DFT results

Ca3La8N9H2 (C2/m) | r2SCAN+rVV10 | net magnetic moment μ 0.00 μB/atom
LaNi2RuB2 (Cmmm) | r²SCAN | net magnetic moment μ 0.00 μB/atom
Co3Si4O12 (C2) | r2SCAN+U | net magnetic moment μ 0.00 μB/atom
cadmium cyanamide (R-3m) | HSE | net magnetic moment μ 0.00 μB/atom
MnZn3 (C222) | GGA-PBE | net magnetic moment μ 0.00 μB/atom
hexagonal lithium phosphide (P6_3/mmc) | r2SCAN+rVV10 | net magnetic moment μ 0.00 μB/atom
CoMnF8 (P-1) | r²SCAN | net magnetic moment μ 0.60 μB/atom
MgSbAs (I2_12_12_1) | r2SCAN+rVV10 | net magnetic moment μ 0.00 μB/atom